r2SCAN+U, by a search for non-collinear orders gives monoclinic Fe$_{3}$CrO$_{6}$ (space group Cm) a net moment μ$_{net}$ with unconstrained spin directions of 1.54 μB per formula unit.
r2SCAN+U, by a search for non-collinear orders gives SrMn3O4 (space group I-42m) a net moment μ$_{net}$ with unconstrained spin directions of 0.44 μB per formula unit.